## Cd2K3O6Os (C2/m)
DFT-r2SCAN results
electron band mass: 1.70 mₑ

## Mg2RhIr5B2 (P4/mbm)
DFT-r2SCAN results
orbital-resolved DOS at EF for Rh 4d (eV⁻¹ per Rh atom): 1.57
orbital-resolved DOS at EF for Ir 5d (eV⁻¹ per Ir atom): 0.55
orbital-resolved DOS at EF for B 2p (eV⁻¹ per B atom): 0.16

## La2NiSnN (P21/m)
DFT-r2SCAN results
unscreened Drude plasma energy: 2.02 eV
smallest principal Drude plasma energy ħω_p: 0.88 eV
first (lowest) plasmon energy: 12.64 eV
solar energy absorption of an opaque layer: 56 %
luminous transmittance of a 10 nm thick film: 39 %
spectral width of the indefinite-permittivity range: 0.00 eV

## bilayer ZrNbS4
r²SCAN+rVV10 results
remark: this method failed a lab check: work of separation
ideal work of separation: 0.322 J/m²